Calculated properties

r²SCAN run on trigonal Co2Ni2Cu (space group P-3m1) (remark: metallic, and in good metals electrons carry most of the heat) finished: Pugh ratio (K/G) = 2.17, v_l = 6.02 km s⁻¹, sound velocity v_T (shear mode) = 3.22 km s⁻¹, average elastic wave velocity v_m = 3.59 km s⁻¹, Debye temp. = 484 K, κ_L,min = 1.4 W/m·K
DD-RSH-CAM run on anatase TiO2 (space group I41/amd), interstitial Mg (remark: further charges may be stable) finished: ε(+/2+) − E_v = 3.97 eV
r2SCAN+rVV10 run on monoclinic CuAl(11-2) deposited on pyrochlore lanthanum zirconate (110) finished: shortest nearest-neighbor distance across the interface = 1.78 Å, interface dipole = 1.81 eV
r²SCAN run on tetragonal Gd2TiMoO8 (space group I-4) finished: Curie temp. = 2.2 K, MFA critical temperature T_c = 3.4 K, asymptotic Curie temperature = -3.8 K, energy span of the magnon dispersion = 0.26 meV
r2SCAN+rVV10 run on antifluorite K2IrBr6 finished: potassium 3p occupation number per atom = 6.0, K 3p-band center vs. E_F (occupied states) = -12.73 eV, iridium 5d occupation number per atom = 7.4, Ir 5d-band center vs. E_F (occupied states) = -2.80 eV, bromine 4p occupation number per atom = 5.4, Br 4p-band center vs. E_F (occupied states) = -2.17 eV
r²SCAN run on trigonal BaSr2MgSi2O8 (space group P-3m1) finished: formation energy = -3.27 eV atom⁻¹
r2SCAN+U+rVV10 run on CoU2F10·8H2O (space group P21/c) finished: hole effective density of states (Nv) at 300 K = 3.7e+21 per cm³, splitting between the top valence band and the next same-spin band = 0.00 eV, energy separation between the spin-up and spin-down valence-band maxima = 0.00 eV
r²SCAN run on HfV2Co (space group P4/nmm) finished: formation energy = -0.06 eV atom⁻¹
r²SCAN run on tetragonal TaNb4Sb4 (space group I4/m) (remark: metallic, and in good metals electrons carry most of the heat) finished: Pugh ratio (K/G) = 1.81, v_l = 4.45 km s⁻¹, sound velocity v_T (shear mode) = 2.51 km s⁻¹, average elastic wave velocity v_m = 2.79 km s⁻¹, Debye temp. = 299 K, κ_L,min = 0.68 W/m·K
r²SCAN run on hexagonal Hf4CuAlN2 (space group P-6m2) finished: interband part of Im ε(ω) at a photon energy of 0.5 eV = 31, interband part of Im ε(ω) at a photon energy of 0.75 eV = 27, interband part of Im ε(ω) at a photon energy of 1 eV = 30, interband part of Im ε(ω) at a photon energy of 1.25 eV = 40, interband part of Im ε(ω) at a photon energy of 1.5 eV = 34, interband part of Im ε(ω) at a photon energy of 2 eV = 13
r2SCAN+U run on monoclinic AgVO(AsO4) (space group C2/c) finished: electric field gradient V_zz at As = 1.94 ×10²¹ V/m², electric field gradient asymmetry η at the arsenic nucleus = 0.38, magnitude of e²qQ/h at the As site = 14.6 MHz, highest zero-field quadrupole resonance frequency of the As nuclei = 7.48 MHz
r²SCAN run on monoclinic Ca3P4O13 (space group C2/c) finished: theoretical bandgap energy = 6.10 eV
MS-PBEl run on trigonal TiMo3S2Te6 (space group P3m1) (remark: doubtful: it includes the strain energy of another functional's geometry) finished: formation energy = -0.43 eV atom⁻¹
r2SCAN + spin-orbit coupling run on Ba2ZnGe2O7 (space group P-421m), holes finished: Seebeck coefficient α for a doping density of 1e+18/cm³ at 900 K = 815 μV K⁻¹, Seebeck coefficient α for a doping density of 1e+19/cm³ at 900 K = 617 μV K⁻¹, Seebeck coefficient α for a doping density of 1e+20/cm³ at 900 K = 419 μV K⁻¹, Seebeck coefficient α for a doping density of 1e+21/cm³ at 900 K = 229 μV K⁻¹
r²SCAN run on orthorhombic Mg2InVN4 (space group Pmn2_1) finished: maximum polar LO phonon wavenumber = 841 cm^-1
TASK run on cubic YAuAgAl (space group F-43m) finished: average DOS within approximately ±0.2 eV of the Fermi level = 0.337 states/eV per atom, Fermi-surface average of v_F = 7.806 10⁵ m/s